Computed values

PbSe(100) deposited on Ca3PN(100) / r2SCAN+rVV10 / ideal work of separation (W_sep): 1.01 J m⁻² / d_min (film–substrate): 2.18 Å
trigonal Si3N4(10-10) deposited on hexagonal MoS2(0001) / r2SCAN+rVV10 / ideal work of separation (W_sep): 0.656 J m⁻² / d_min (film–substrate): 2.31 Å / interface dipole (ID): 0.985 eV